Crystal, Space group, Case, Theory, Remark, Result, expt.
hexagonal Ti(101̄1)/tetragonal AlInP₂(100) [zincblende (110)] interface, -, -, r²SCAN+rVV10, -, shortest interatomic distance across the interface 2.41 angstrom; interfacial dipole shift -0.92 eV, -
SnIn₂O₅, "Cmcm, orthorhombic", "magnesium-for-indium substitution, under the most favorable growth conditions for the defect", r²SCAN with HSE06 band edges, -, defect formation energy E^f for a mid-gap Fermi level 1.37 eV, -
SrNaP₃O₉, "P1̄, triclinic", -, r2SCAN, -, per-axis rms displacement of Na atoms from equilibrium at 0 K 0.068 angstrom; per-axis rms displacement of Sr atoms from equilibrium at 0 K 0.041 angstrom; per-axis rms displacement of P atoms from equilibrium at 0 K 0.042 angstrom; per-axis rms displacement of O atoms from equilibrium at 0 K 0.062 angstrom, -
DyTaO4, P2/c, "(001) surface, ending in O over O and DyTa, from the bulk band edges", HSE06, 4f levels left out, surface ionization energy 8.7 eV, -
Ag₂YF₅, "Pnma, orthorhombic", -, r²SCAN shifted to the HSE06 gap, -, static index of refraction (electronic only) 1.66; ε_inf 2.75; 589 nm refractive index 1.68; optical birefringence (λ → ∞) 0.006; Δn at 589 nm 0.007; Abbe no. 54, -
Cs2Li3I5, C2/m, -, r²SCAN+rVV10 and r²SCAN, -, dimensionless Fröhlich hole–phonon coupling constant 6.41; averaged LO-phonon energy E_LO 18 meV, -
2D heterostructure SnSe₂/ZnPS₃, -, -, r²SCAN+rVV10 with HSE06 band edges, -, conduction-band edge of the top layer above that of the bottom layer -1.76 eV, -
orthorhombic MgSiN₂, -, "selenium-for-nitrogen substitution (site 2 of 2), with 6.25% selenium", r2SCAN, -, total spin magnetic moment of the cell 1 Bohr magnetons; largest atomic spin magnetic moment 0.084 Bohr magnetons, -
Ga2Al2As2O9, Pbam, "Er on As's site, in the growth that favours it most", r²SCAN with HSE06 band edges, -, charge-state +1 formation energy (E_F at the VB maximum) 0.35 eV; charge-state 0 formation energy (E_F at the VB maximum) 1.23 eV; charge-state -1 formation energy (E_F at the VB maximum) 5.72 eV; charge-state -2 formation energy (E_F at the VB maximum) 9.74 eV, -
CaBiO₄CF, "Pcca, orthorhombic", "oxygen vacancy defect, 4d (0.25, 0, 0.0), growth limit minimizing the defect's ΔH_f", r²SCAN with HSE06 band edges, "further charges may be stable; The perfect crystal gains by a distortion that a defect or a carrier set off in another calculation, so it is probably unstable at 0 K, and these numbers are for the undistorted form", charge-state +2 formation energy (E_F at the VB maximum) -4.18 eV; charge-state +1 formation energy (E_F at the VB maximum) -0.87 eV; charge-state 0 formation energy (E_F at the VB maximum) 1.69 eV, -
Fe₂CrB₄, "Immm, orthorhombic", -, r2SCAN, -, resistivity–mean free path product along the worst axis 32.0 ×10⁻¹⁶ Ω m², -
WTaS₄, "Pmma, orthorhombic", -, r²SCAN+D3(BJ), -, average DOS within approximately ±0.4 eV of the Fermi level 0.397 states/eV per atom; Voigt–Reuss–Hill shear modulus 37.49 GPa; Young's modulus (Voigt–Reuss–Hill average) 92.98 GPa; Voigt-Reuss-Hill Poisson ratio ν_VRH 0.240, -
SrNbVO6, P3, -, r2SCAN, -, E_hull 47 meV atom⁻¹; cohesive energy of the solid 6.26 eV/atom; calculated density 4.42 g/cm3, -
BaSr5Te6, C2/m, -, r²SCAN+rVV10, -, electron band mass 0.37 m_e, -
RuTaAs, "F4̄3m, cubic", +1.5% isotropic strain within the (111) plane, evGW0@r²SCAN, -, computed minimum direct band gap 1.214 eV, -
Mn₂Ba₃S₇, "I4/mmm, tetragonal", -, r2SCAN, "metallic, and in good metals electrons carry most of the heat", ratio of bulk modulus to shear modulus 2.36; longitudinal elastic wave velocity (v_l) 4.45 km/s; v_t 2.32 km/s; average speed of sound 2.59 km/s; Debye temperature 269 K; minimum lattice thermal conductivity κ_min 0.61 W/m·K, -
Ba3CdTe2O9, P-3m1, -, r2SCAN, -, imaginary part of the interband dielectric function at 3 eV 0.79; imaginary part of the interband dielectric function at 5 eV 1.4, -
ZrBiO₄, "P1̄, triclinic", -, r2SCAN, -, computed E_g 1.5 eV, -
MgFrSb, "P4/nmm, tetragonal", -, r²SCAN+rVV10, -, E_hull 0.0 meV atom⁻¹; calculated density 5.55 g/cm3; formation energy per atom including spin-orbit coupling -0.719 eV/atom, -
SrThI6, C2/c, -, r²SCAN+rVV10, -, atomic volume 47 A^3/atom, -
orthorhombic perovskite ZrPbO₃, "Pbam, orthorhombic", -, r2SCAN, -, ε_s 100, "static permittivity = 200 (ceramic, at 1 MHz)"
ordered In₀.₅Al₀.₅P₀.₇₅As₀.₂₅, "R3m, rhombohedral", +1.5% isotropic strain within the (0001) plane, PBEsol, -, lowest zone-center optical phonon frequency (negative if imaginary) 40.26 cm^-1, -
Cs2UO2Cl4, C2/m, "+2.25% biaxial strain in the (001) plane, other dimensions held", PBEsol, -, computed E_g 2.3 eV, -
NiPt, C2/m, -, r2SCAN, -, spontaneous magnetization 0.56 T; spin polarisation P(E_F) -69 %, "NiPt (disordered, Fm-3m): saturation moment per atom = 0.25 μB (disordered, vibrating sample magnetometer)"
LaMg6Sn2, P4/mmm, -, r2SCAN, -, B_0 48 GPa, -
(100)-oriented Mo₂WNb surface, "Immm, orthorhombic", 11.1-Å-thick slab, MS-B86bl, doubtful: it includes the strain energy of another functional's geometry, surface energy γ 3.6 J/m², -
RhLa₂P, "Amm2, orthorhombic", -, r2SCAN, -, D(E_F) 0.18 per eV per atom, -
amorphous Ta0.8Al0.2O2.3 on GaN, -, -, r²SCAN with hybrid band edges, a learned potential made the glass; this method failed a lab check: barrier for electrons, conduction band offset (insulator minus the semiconductor) 1.44 eV, -
orthorhombic Rh₂S₃(100)/cubic ZrCoBi(100) interface, -, -, r²SCAN+rVV10, -, interface separation energy 2.48 J/m²; shortest interatomic distance across the interface 2.20 angstrom; interfacial dipole shift 1.43 eV, -
TlIn2PuCl6, P21/c, -, r²SCAN+U, -, VBM offset between the two spin channels 0.40 eV; energy separation between the spin-up and spin-down conduction band minima 1.12 eV, -
LiNaO, "Cmmm, orthorhombic", -, HSE06, -, calculated density 2.036 g/cm3; mean nearest-neighbour distance 1.999 angstrom; mean interatomic distance between lithium and its 3 nearest neighbouring atoms 1.963 angstrom; mean interatomic distance between sodium and its 3 nearest neighbouring atoms 2.240 angstrom, -
(101̄4)-oriented GaZr₂P₃O₁₂ surface, "R3̄c, rhombohedral", "ZrO₂-terminated, with O beneath", r2SCAN, -, computed surface electronic gap 2.66 eV, -